formula & symmetry & theory & slope of ω(P) for the highest-energy phonon [cm-1/GPa] & −d ln ω$_{max}$/d ln V & minimum of −∂ln ω$_i$/∂ln V over modes with ω$_i$ ≥ 50 cm-1 & bulk modulus [GPa] \\
\hline
KGa$_3$ & I-4m2, No. 119 & r2SCAN & 11.2 & 1.56 & 0.1 & 39 \\